Simulation summary

Task: estimate the PBE result for CdCoO2 (space group R3m) (remark: not the ground state).
Answer: conventional cell volume (hexagonal axes) 170.9 Å³, number of atoms in the cell 12 and volume per atom 14.24 Å³

Q: What does r2SCAN+rVV10 give for Sr3AsCl3 (space group Pm-3m)?
A: The unit cell volume is 221.8 Å³ and the number of formula units Z is 1.

Task: estimate the PET-OMat-S (machine-learned potential) result for Hf3ZrTi4Ge4 (space group Amm2).
Answer: volume of the conventional unit cell 428.1 Å³ and number of formula units Z 2

Q: What does PBEsol give for B2 ScAg (space group Pm-3m)?
A: The conventional cell volume is 38.67 Å³ and the number of atoms in the cell is 2.

Task: estimate the PET-OMAD-S (machine-learned potential) result for Mo3WOs2Te8 (space group P1).
Answer: unit cell volume 345.1 Å³ and number of formula units Z 1

Task: estimate the r2SCAN result for Ca3Au2AgTl3 (space group P-62m).
Answer: volume of the conventional unit cell (9 atoms) 221.1 Å³

Q: What does B3LYP give for CrP4 (space group C2/c)?
A: The cell volume V is 332.4 Å³ and the number of formula units Z is 4.

Q: What does PET-OMAD-S (machine-learned potential) give for ZrTi5Sn2 (space group Pmm2)?
A: The unit cell volume is 145.3 Å³ and the number of formula units Z is 1.

Task: estimate the rVV10 result for CePt (space group Cmcm).
Answer: unit cell volume 196.9 Å³ and number of formula units Z 4

Task: estimate the LDA result for Sn2TeSe3 (space group C2/m).
Answer: unit cell volume 630.1 Å³ and number of atoms in the cell 24

Task: estimate the r2SCAN-L result for NaSrRhF6 (space group P312).
Answer: volume of the unit cell 135.7 Å³ and number of formula units Z 1

Q: What does HISS give for Ag3VTe4 (space group P-43m)?
A: The cell volume V (Z = 1) is 276.1 Å³.

Q: What does SevenNet-l3i5 (machine-learned potential) give for Sc2O3 (space group R-3c)?
A: The cell volume (hexagonal axes, 30 atoms) is 358.9 Å³ and the volume per atom is 11.96 Å³.

Q: What does MACE-MPA-0 (machine-learned potential) give for TaV3Mn2Os2 (space group I4mm)?
A: The volume of the unit cell is 215.9 Å³ and the number of formula units Z is 2.

Q: What does CAM-B3LYP give for Rb2TeO2F4 (space group I4/m)?
A: The unit cell volume is 357.1 Å³ and the number of formula units Z is 2.

Q: What does r2SCAN give for TiPd5Au6 (space group Cmmm)?
A: The unit cell volume (Z = 2) is 386.9 Å³.

Q: What does PBEsol give for Rh7Sn (space group Fm-3m)?
A: The unit cell volume is 452.6 Å³ and the number of formula units Z is 4.

Q: What does PBEsol give for A15 V3Sn (space group Pm-3n)?
A: The conventional cell volume is 117.7 Å³, the number of formula units Z is 2 and the volume per atom is 14.72 Å³.

Task: estimate the PBEsol+D3 result for wurtzite ZnTe.
Answer: cell volume (4 atoms) 109.0 Å³ and volume per atom 27.25 Å³

Q: What does r2SCAN+rVV10 give for PbB2O3F2 (space group P31m)?
A: The conventional cell volume is 81.54 Å³ and the number of atoms in the cell is 8.

Task: estimate the optB88-vdW result for Pt3Se4S2 (space group C2/m).
Answer: unit cell volume 384.4 Å³, number of atoms in the cell 18 and volume per atom 21.36 Å³

Task: estimate the r2SCAN result for KNa3GeNb2TeO12 (space group R3).
Answer: volume of the unit cell (hexagonal axes, Z = 3) 690.0 Å³

Task: estimate the PET-OMat-S+D3(BJ) (machine-learned potential) result for gamma-GaSe (space group R3m).
Answer: conventional cell volume (hexagonal axes) 293.7 Å³ and number of atoms in the cell 12

Task: estimate the PBEsol result for SrO4 (space group P2/m).
Answer: volume of the conventional unit cell 73.14 Å³ and number of formula units Z 1

Q: What does PBEsol give for Sc2HfO5 (space group Cmcm)?
A: The volume of the unit cell (32 atoms) is 424.1 Å³ and the volume per atom is 13.25 Å³.

Task: estimate the non-SCC DFTB (tight binding) result for quartz (SiO2) (space group P3_221).
Answer: unit cell volume 110.6 Å³ and number of formula units Z 3

Q: What does PET-MAD-S 1.6+D3(BJ) (machine-learned potential) give for YAlN2 (space group R-3m)?
A: The unit cell volume (hexagonal axes) is 135.0 Å³, the number of atoms in the cell is 12 and the volume per atom is 11.25 Å³.

Task: estimate the r2SCAN result for half-Heusler LiGaSn.
Answer: volume of the unit cell (Z = 4) 261.0 Å³ and volume per atom 21.75 Å³

Q: What does SevenNet-l3i5 (machine-learned potential) give for Mn4Pt2CuAu (space group C222)?
A: The cell volume (16 atoms) is 231.8 Å³.

Q: What does PET-MAD-S 1.6 (machine-learned potential) give for Zn4Cd3InGa4 (space group I4mm)?
A: The unit-cell volume (Z = 2) is 449.9 Å³.

Task: estimate the HSE06+D3 result for BiPS4 (space group P4/nbm).
Answer: volume of the conventional unit cell (12 atoms) 264.4 Å³

Q: What does SevenNet-0 (machine-learned potential) give for BiSc2InN4 (space group P4/mmm)?
A: The unit cell volume is 106.1 Å³ and the number of atoms in the cell is 8.